Simulation summary

r²SCAN+rVV10 run on monoclinic F2N2Sn [Cm] finished: hull distance = 145 meV/atom, cohesive energy = 4.31 eV per atom, volumetric mass density = 3.21 g cm⁻³, formation enthalpy with spin-orbit coupling = -1.335 eV per atom